DFT results

Zr2Ti3Bi2 in No. 12 was studied in r²SCAN, where its elastic constant (C46) equals 6.1 GPa.

Within r2SCAN+rVV10, Hf3ZrSe8 in No. 166 is found to have an elastic constant (C11) of 121 GPa, an elastic constant (C12) of 24.8 GPa, an elastic constant (C13) of 9.0 GPa, an elastic constant (C33) of 33.8 GPa, an elastic constant (C44) of 4.4 GPa and an elastic constant (C14) of 1.1 GPa.

SrLa2Pd2 in No. 127 was studied in r²SCAN, where its elastic constant (C11) equals 53.3 GPa, its elastic constant (C12) equals 50.9 GPa, its elastic constant (C13) equals 41.9 GPa, its elastic constant (C33) equals 74.2 GPa, its elastic constant (C44) equals 12.1 GPa and its elastic constant (C66) equals 12.7 GPa.

Within r²SCAN, Nb2PtGa in P21/m is found to have an elastic constant (C11) of 227 GPa, an elastic constant (C12) of 152 GPa, an elastic constant (C13) of 171 GPa, an elastic constant (C22) of 325 GPa, an elastic constant (C23) of 151 GPa and an elastic constant (C33) of 286 GPa.